{"formula": "Ba10CaLa", "sg": "I4/mmm", "case": "-1% biaxial strain in the (100) plane", "xc": "DFT-r2SCAN", "c lattice constant [angstrom]": 29.92, "crystallographic density D_x [g/cc]": 3.650, "mean nearest-neighbor separation [angstrom]": 4.184, "distance from lanthanum to the closest atom in its first coordination shell [angstrom]": 4.069, "d_max from La to its first coordination shell [angstrom]": 4.113, "out-of-plane strain ε_⊥ for the (100) orientation [%]": 0.420}
{"formula": "Fe4MnV5", "sg": "P4/mmm", "xc": "DFT-PBEsol", "remark": "doubtful", "c lattice constant [angstrom]": 14.18}
{"formula": "ClCsS3", "sg": "R3m", "xc": "DFT-PBEsol", "remark": "doubtful", "c lattice constant [angstrom]": 14.16}
{"formula": "Au3Cu", "sg": "I4/mmm", "case": "+1.2% biaxial strain in the (100) plane", "xc": "DFT-r2SCAN", "c lattice constant [angstrom]": 8.164, "crystallographic density D_x [g/cc]": 16.80, "mean nearest-neighbor separation [angstrom]": 2.807, "distance from gold to the closest atom in its first coordination shell [angstrom]": 2.804, "d_max from Au to its first coordination shell [angstrom]": 2.898, "out-of-plane strain ε_⊥ for the (100) orientation [%]": -2.240}
{"formula": "As2Mg2Sc", "sg": "P-3m1", "case": "-2% biaxial strain in the (10-10) plane", "xc": "r2SCAN+D3(BJ)", "c lattice constant [angstrom]": 6.478, "crystallographic density D_x [g/cc]": 4.065, "mean nearest-neighbor separation [angstrom]": 2.610, "distance from magnesium to the closest atom in its first coordination shell [angstrom]": 2.553, "d_max from Mg to its first coordination shell [angstrom]": 2.678, "out-of-plane strain ε_⊥ for the (10-10) orientation [%]": 1.694}
{"formula": "AgBa2CuSb2", "sg": "P-6m2", "case": "-2% uniaxial strain along [11-20]", "xc": "DFT-r2SCAN", "c lattice constant [angstrom]": 9.488, "crystallographic density D_x [g/cc]": 6.282, "mean nearest-neighbor separation [angstrom]": 2.997, "distance from silver to the closest atom in its first coordination shell [angstrom]": 2.714, "d_max from Ag to its first coordination shell [angstrom]": 2.731, "mean lateral strain ε_lat [%]": 0.557}
{"formula": "Au3Mg4", "sg": "I4/mmm", "xc": "DFT-r2SCAN", "remark": "doubtful", "c lattice constant [angstrom]": 20.72}
{"formula": "W2SO5", "sg": "P4mm", "case": "+1% biaxial strain in the (110) plane", "xc": "DFT-HSE06", "remark": "doubtful: two programs disagree under PBEsol", "c lattice constant [angstrom]": 5.805, "distance from tungsten to the closest atom in its first coordination shell [angstrom]": 1.681}
{"formula": "Hg4Se5TeZn2", "sg": "P3m1", "case": "+3% biaxial strain in the (10-10) plane", "xc": "DFT-r2SCAN", "c lattice constant [angstrom]": 21.99, "crystallographic density D_x [g/cc]": 6.961, "mean nearest-neighbor separation [angstrom]": 2.609, "distance from tellurium to the closest atom in its first coordination shell [angstrom]": 2.701, "d_max from Te to its first coordination shell [angstrom]": 2.817, "out-of-plane strain ε_⊥ for the (10-10) orientation [%]": -3.158}
{"formula": "C2H4FNS", "sg": "P-1", "case": "at 1 GPa", "xc": "HSE06+D3", "remark": "doubtful: two programs disagree under rev-vdW-DF2", "c lattice constant [angstrom]": 7.320, "distance from hydrogen to the closest atom in its first coordination shell [angstrom]": 1.012, "(V − V_0)/V_0 [%]": -8.325}
{"formula": "BaMg2Si2Sr", "sg": "P4mm", "case": "-3.6% uniaxial strain along [100]", "xc": "DFT-r2SCAN", "c lattice constant [angstrom]": 7.849, "crystallographic density D_x [g/cc]": 3.429, "mean nearest-neighbor separation [angstrom]": 2.949, "distance from silicon to the closest atom in its first coordination shell [angstrom]": 2.737, "d_max from Si to its first coordination shell [angstrom]": 2.839, "mean lateral strain ε_lat [%]": 0.846}
{"formula": "CGa4O4", "sg": "I-4", "case": "+1% uniaxial strain along [110]", "xc": "DFT-r2SCAN", "c lattice constant [angstrom]": 4.621, "crystallographic density D_x [g/cc]": 5.053, "mean nearest-neighbor separation [angstrom]": 1.885, "distance from oxygen to the closest atom in its first coordination shell [angstrom]": 1.878, "d_max from O to its first coordination shell [angstrom]": 1.922, "mean lateral strain ε_lat [%]": -0.300}